Calculated properties

[r²SCAN+rVV10] Fe₂Sb₃ in R-3c, rhombohedral (remark: doubtful): volume of the conventional unit cell (hexagonal axes) = 618.4 Å³, number of atoms in the cell = 30, volume per atom = 20.61 Å³